First-principles data

YTeCl in No. 59
functional: HSE06+D3
formation energy from the elements: -2.04 eV/atom

KPbNbTcO6 in No. 99
functional: r²SCAN
formation energy from the elements: -2.15 eV/atom

UBe14C8 in No. 164
functional: r²SCAN
formation energy from the elements: -0.26 eV/atom

Gd2CBr in No. 194
functional: r2SCAN+rVV10
formation energy from the elements: -1.15 eV/atom

SnP2O6 in No. 5
functional: r2SCAN+rVV10
formation energy from the elements: -2.15 eV/atom

RbAg2Cl3 in No. 71
functional: HSE06
formation energy from the elements: -1.10 eV/atom

Bi2Sn3I6 in P-3m1
functional: r2SCAN+rVV10
formation energy from the elements: -0.41 eV/atom

B2H6 in No. 64
functional: r2SCAN+D4
formation energy from the elements: -0.03 eV/atom

RbAgIn2Br8 in No. 2
functional: PBE+D3(BJ)
remark: doubtful: it includes the strain energy of another functional's geometry
formation energy from the elements: -1.08 eV/atom

θ-Al2Cu
functional: PW91
remark: doubtful: it includes the strain energy of another functional's geometry
formation energy from the elements: -0.15 eV/atom
experimental value: formation enthalpy = -9.75 kcal/mol (298 K)

KNaMg2As2 in P4mm
functional: r2SCAN+rVV10
formation energy from the elements: -0.80 eV/atom

CuCoO(AsO4) in No. 15
functional: r2SCAN+U
formation energy from the elements: -1.16 eV/atom